At the PET-MAD-S 1.6 (machine-learned potential) level, orthorhombic Al$_3$GaP$_3$Sb in Pmm2 shows a conventional cell volume (8 atoms) of 179.7 Å³ and a volume per atom of 22.46 Å³. At the rigid-ion Morse (force field) level, cubic CaMg$_3$O$_4$ in Pm$\bar{3}$m shows a conventional cell volume (Z = 1) of 87.21 Å³ and a volume per atom of 10.90 Å³.